Within r2SCAN+rVV10, Se₀.₆₈S₀.₂₅Ge₀.₀₇ glass (remark: a learned potential made the glass) is found to have a mass density (ρ) of 3.687 g/cc, a Young's modulus (Y) of 11.168 GPa, a mean coordination of 2.137, an average nearest-neighbor bond length of 2.298 Å and a ΔE_form of 0.031 eV atom⁻¹. Within r2SCAN, monoclinic Sr₄PI₅ (C2/m) is found to have a calculated density of 4.05 g/cc, a decomposition energy ΔE_d (compound minus competing phases) of 8 meV per atom and an E_coh of 3.54 eV atom⁻¹. amorphous In77Sn17Ga6 oxide was studied in r2SCAN+rVV10 (remark: a learned potential made the glass), where its mass density (ρ) equals 6.80 g/cc. Within r2SCAN, tetragonal PtIr₂RuW (P4/nmm) is found to have a calculated density of 19.66 g/cc, a decomposition energy ΔE_d (compound minus competing phases) of 164 meV per atom, an E_coh of 6.98 eV atom⁻¹ and an electronic DOS g(E_F) of 0.72 per eV per atom. Within r2SCAN+rVV10, orthorhombic OsSc₃C₄ (Immm) is found to have a calculated density of 6.76 g/cc, a decomposition energy ΔE_d (compound minus competing phases) of -5 meV per atom, an E_coh of 7.08 eV atom⁻¹ and an electronic DOS g(E_F) of 0.28 per eV per atom. LaCoGe2 (Cmcm) was studied in r2SCAN, where its calculated density equals 7.34 g/cc, its decomposition energy ΔE_d (compound minus competing phases) equals -22 meV per atom, its E_coh equals 4.76 eV atom⁻¹ and its electronic DOS g(E_F) equals 0.34 per eV per atom. orthorhombic PtTa₂S₅ (Cmcm) was studied in r2SCAN+rVV10, where its calculated density equals 7.23 g/cc. triclinic Fe₃Si₄O₁₂ (P1̄) was studied in r2SCAN+U+rVV10, where its calculated density equals 3.48 g/cc. Within r2SCAN+rVV10, amorphous Ge15Sb7As5Se73 (remark: a learned potential made the glass) is found to have a mass density (ρ) of 4.429 g/cc, a Young's modulus (Y) of 14.497 GPa, a mean coordination of 2.447, an average nearest-neighbor bond length of 2.430 Å and a ΔE_form of -0.109 eV atom⁻¹. Within r2SCAN, tetragonal W₂B (I4/m) is found to have a calculated density of 17.08 g/cc, a decomposition energy ΔE_d (compound minus competing phases) of -14 meV per atom, an E_coh of 7.64 eV atom⁻¹ and an electronic DOS g(E_F) of 0.52 per eV per atom. In experiments on W2B (tetragonal, I4/mcm), the density is 17.09 g/cm³ (theoretical density). Si₀.₇₆Mg₀.₂₄O₁.₇₆ glass was studied in r2SCAN+rVV10 (remark: a learned potential made the glass), where its mass density (ρ) equals 2.381 g/cc, its Young's modulus (Y) equals 74.308 GPa, its ⟨CN_cation⟩ equals 4.077, its average nearest-neighbor bond length equals 1.720 Å and its ΔE_form equals -2.957 eV atom⁻¹. Ni2Pt (I41/amd) was studied in r2SCAN, where its calculated density equals 14 g/cc. Within r2SCAN, CdPtS3 (R-3) is found to have a calculated density of 6.73 g/cc, a decomposition energy ΔE_d (compound minus competing phases) of 118 meV per atom and an E_coh of 3.60 eV atom⁻¹. tetragonal Mg₁₀Y₂LiSi (P4/nmm) was studied in r2SCAN, where its calculated density equals 2.37 g/cc, its decomposition energy ΔE_d (compound minus competing phases) equals 97 meV per atom, its E_coh equals 2.35 eV atom⁻¹ and its electronic DOS g(E_F) equals 0.55 per eV per atom. tetragonal TiAl₂S₄ (P4₁22) was studied in r2SCAN+rVV10, where its calculated density equals 3.00 g/cc, its decomposition energy ΔE_d (compound minus competing phases) equals 65 meV per atom and its E_coh equals 4.85 eV atom⁻¹. Within r2SCAN, akimotoite (MgSiO₃) (R3̄) is found to have a calculated density of 3.80 g/cc, a decomposition energy ΔE_d (compound minus competing phases) of 109 meV per atom and an E_coh of 5.94 eV atom⁻¹. As measured, it has a density of 3.81 g/cm³ (ilmenite, from X-ray cell). monoclinic CdY₂F₈ (P2₁/c) was studied in r2SCAN, where its calculated density equals 5.05 g/cc, its decomposition energy ΔE_d (compound minus competing phases) equals 34 meV per atom and its E_coh equals 5.39 eV atom⁻¹. Within r2SCAN+rVV10, YRu3P4 (P21/m) (no spin) is found to have a calculated density of 6.80 g/cc, an E_coh of 5.60 eV atom⁻¹ and an electronic DOS g(E_F) of 0.343 per eV per atom. orthorhombic Mo₂GaFeMg₂O₈ (Pmma) was studied in r2SCAN+U, where its calculated density equals 5.21 g/cc. orthorhombic Co₂Mn₄Po (Cmcm) was studied in r2SCAN, where its calculated density equals 7.53 g/cc, its decomposition energy ΔE_d (compound minus competing phases) equals 63 meV per atom, its E_coh equals 3.68 eV atom⁻¹ and its electronic DOS g(E_F) equals 0.27 per eV per atom. triclinic Ti₃MgLa₂Ca₂O₁₂ (P1̄) was studied in r2SCAN+rVV10, where its calculated density equals 5.12 g/cc, its decomposition energy ΔE_d (compound minus competing phases) equals 17 meV per atom and its E_coh equals 6.74 eV atom⁻¹. Within r2SCAN, tetragonal ordered NiWSi₁.₅Ge₀.₅ (P4mm) is found to have a calculated density of 10.28 g/cc, an average distance from each atom to its closest neighbor of 2.529 Å, a unit-cell edge length a of 3.042 Å, a cell length c of 11.20 Å and an avg. NN distance at the W site (14 neighbors) of 2.782 Å. Within optB86b-vdW, trigonal AlScZn₂S₅ (P3m1) is found to have a calculated density of 3.35 g/cc. orthorhombic Ga₂AgAsS₂ (Cmc2₁) was studied in r2SCAN, where its calculated density equals 4.86 g/cc, its decomposition energy ΔE_d (compound minus competing phases) equals 21 meV per atom and its E_coh equals 3.44 eV atom⁻¹.